First-principles data

We ran rev-vdW-DF2 on Ti2SiAsTe2 (P-4m2) and found that its cell volume per atom is 21 Å^3/atom.
We ran GGA-PBEsol on gamma-MoC (P-6m2) (-0.75% uniaxial strain along [11-20]) and found that its cell volume per atom is 10 Å^3/atom.
We ran r2SCAN+rVV10 on BiBaK (P-62m) and found that its theoretical energy gap is 0.7 eV.
When Ti2AlCsO6 (Immm) is calculated with r2SCAN+rVV10, the mass per unit volume is 4.19 g cm⁻³ and the cohesive energy is 6.33 eV/atom.
We ran r²SCAN on Os3Sc2Si (P63/mmc) and found that its cell volume per atom is 16 Å^3/atom.
When HgNaSb (P63mc) is calculated with PET-OMAD, quasi-harmonic to first order, on a structure that the potential relaxed and DFT didn't, the direction-averaged linear CTE at 300 K (MLIP) is 18.4 ppm/K, the thermodynamic Grüneisen parameter at 300 K computed with a machine-learned interatomic potential is 1.29, the (∂P/∂T)_V at 300 K from a machine-learned interatomic potential is 2.04 MPa/K, the lattice thermal expansion coefficient (1/a)(da/dT) at 300 K with an ML potential is 11.5 ppm/K, the coefficient of thermal expansion in the b direction at 300 K calculated with a machine learning interatomic potential is 11.5 ppm/K and the thermal expansion coefficient along the c axis at 300 K from a machine-learned potential is 32.1 ppm/K.
When CuCaH (Cmcm) is calculated with r²SCAN, the cell volume per atom is 16 Å^3/atom.
We ran r²SCAN on RbSb3O4Cl2 (Amm2) and found that its cell volume per atom is 20 Å^3/atom.